Computed values

compound, symmetry, case, theory, remark, result
VRh2Ni, P4/mmm, -, GAM, -, lowest zone-centre optic mode frequency (negative when imaginary) 158.8 cm^-1
Cs3LaAc2Te6, C2/m, -, r2SCAN shifted to the HSE06 gap + SOC, -, calculated energy difference ΔE (absorption onset minus band gap) 0.39 eV; direct absorption edge (α = 10 μm⁻¹) 2.91 eV; α_direct at λ = 589 nm 0.00 per μm; photovoltaic efficiency limit of a 0.5 μm film from direct optical transitions 9.7 %
Cs2Ni3F8, C2/m, -, r2SCAN+U, -, ⟨V_Bader⟩(Cs) 36.0 Å³; ⟨V_Bader⟩(Ni) 9.2 Å³; ⟨V_Bader⟩(F) 14.8 Å³
ordered Mg0.6Zn0.2Cd0.2, Imm2, -, DFT-r2SCAN, -, lowest zone-centre optic mode frequency (negative when imaginary) 37.57 cm^-1
MgMnTaO6, P42nm, -, r2SCAN+U, -, site-projected magnetic moment of Mn 2.52 μB; site-projected magnetic moment of Ta 0.03 μB
Mg2Sc2Au4B, I4/mmm, -, DFT-HSE06, -, DOS near E_F (about ±0.2 eV) 0.427 states/eV per atom
Cs4SiCN4, C2/m, -, DFT-PBEsol, doubtful, harmonic mean of the directional hole effective masses 2.762 m_e
Ag11Mg11Fe3AlO3F39, P3, -, DFT-r2SCAN, -, calculated bandgap energy 1.40 eV
sodium hydrogen selenide (NaHSe), P21/m, -, DFT-r2SCAN, doubtful, harmonic mean of the directional hole effective masses 0.711 m_e
P63/mmc MoTe2(0001) on R-3 MgPdF6(0001), -, -, r2SCAN+rVV10, -, interfacial work of separation 0.57 J m-2; shortest nearest-neighbour distance across the interface 2.80 Å; interface dipole potential -3.47 eV
rhombohedral nickel subsulphide, -, -, PBE0, -, Ni spin magnetic moment m_s 0.00 μB
HP2-SiS2, P21/c, "Cl on S's site, site 4e at 0.41 0.14 0.58", DD-RSH-CAM, -, (+/0) level relative to the valence band maximum 2.99 eV; (+/0) level's depth below the conduction band minimum 1.69 eV; (0/-) level relative to the valence band maximum 3.54 eV; (0/-) level's depth below the conduction band minimum 1.15 eV